Calculated properties

r²SCAN run on Cs2URu3O12 [R-3m] finished: unit cell volume (hexagonal axes, Z = 3) = 837.0 Å³
r²SCAN run on Mg3ZnN [Pm-3m] finished: volume of the unit cell = 76.65 Å³, number of formula units Z = 1
HSE run on MgPH [P42/mbc] finished: unit-cell volume (24 atoms) = 420.2 Å³
MACE-MPA-0 (machine-learned potential) run on Hf3SnO8 [P4/mmm] finished: unit-cell volume = 131.4 Å³, number of formula units Z = 1
r²SCAN run on CaCrTeO6 [P-31c] finished: volume of the conventional unit cell (Z = 2) = 225.5 Å³
r2SCAN+rVV10 run on GaGeO2(PO4) [P1] finished: conventional cell volume (Z = 1) = 115.6 Å³
PET-OMat-S (machine-learned potential) run on CsNa2P [Pmmn] finished: unit-cell volume = 262.3 Å³, number of atoms in the cell = 8, volume per atom = 32.79 Å³
optB86b-vdW run on CsCl-type ScPt finished: cell volume (2 atoms) = 35.18 Å³, volume per atom = 17.59 Å³
r²SCAN run on CsNa4CuO2Se [P4/mmm] finished: conventional cell volume = 211.2 Å³, number of formula units Z = 1, volume per atom = 23.47 Å³
r2SCAN+rVV10 run on NaAl3P2Se2 [P-4m2] finished: unit cell volume (Z = 1) = 186.1 Å³
MS2 run on orthorhombic PdSe2 [Pbca] finished: unit cell volume = 274.7 Å³, number of formula units Z = 4, volume per atom = 22.89 Å³
r²SCAN run on Co2Ir [Cm] finished: unit-cell volume (12 atoms) = 146.2 Å³
GFN1-xTB (tight binding) run on GeCSi10 [Cm] finished: volume of the unit cell (Z = 2) = 486.4 Å³
r²SCAN run on Y6Mg5Bi [Immm] finished: cell volume = 659.0 Å³, number of formula units Z = 2
PET-OMat-S (machine-learned potential) run on AgCuO2 [P21/c] finished: volume of the unit cell (8 atoms) = 96.78 Å³, volume per atom = 12.10 Å³
r²SCAN run on La2Rh2Pd [Immm] finished: volume of the unit cell = 216.0 Å³, number of atoms in the cell = 10, volume per atom = 21.60 Å³
TM run on TiCr2 [Fd-3m] finished: unit cell volume = 313.9 Å³, number of atoms in the cell = 24
r2SCAN+rVV10 run on Sc6GeTe5 [C2/m] finished: unit cell volume = 589.7 Å³, number of formula units Z = 2
r²SCAN run on ZrPd7 [I4/mmm] finished: unit cell volume = 248.0 Å³, number of atoms in the cell = 16
HSE run on PbCO3 [R32] finished: unit cell volume (hexagonal axes, Z = 3) = 226.3 Å³, volume per atom = 15.09 Å³
r²SCAN run on HfGa2-type TiAl2 finished: unit cell volume (24 atoms) = 377.0 Å³
r²SCAN run on Hg4Ag3 [I4/mmm] finished: cell volume = 287.6 Å³, number of atoms in the cell = 14
r2SCAN+U run on Cs2Co2O5 [Cccm] finished: conventional cell volume (Z = 4) = 737.6 Å³
GGA-PBEsol run on LaY2Tl3Se6 [C2/m] finished: unit-cell volume = 690.6 Å³, number of atoms in the cell = 24
GGA-PBE run on SiGe3N4O2 [P1] finished: unit-cell volume = 137.1 Å³, number of formula units Z = 1
r²SCAN run on Nb4CN3 [Fmm2] finished: unit cell volume = 352.0 Å³, number of formula units Z = 4
GGA-PBEsol run on AuSn2 [Pbca] finished: volume of the conventional unit cell (24 atoms) = 576.0 Å³
HSE run on Rb3LiNb4(PO4)8 [P1] finished: unit cell volume = 793.4 Å³, number of atoms in the cell = 48
GGA-PBEsol run on InSbPAs [Pmm2] finished: unit-cell volume (Z = 1) = 89.78 Å³
r²SCAN run on Ni2Ge (dinickel germanide) [P-62m] finished: volume of the conventional unit cell = 105.2 Å³, number of atoms in the cell = 9
PET-MAD-S 1.6 (machine-learned potential) run on CsBrF [I4/mmm] finished: unit cell volume = 372.3 Å³, number of atoms in the cell = 12, volume per atom = 31.03 Å³
r²SCAN run on Re2GaAlSi2 [P4mm] finished: volume of the conventional unit cell = 81.12 Å³, number of formula units Z = 1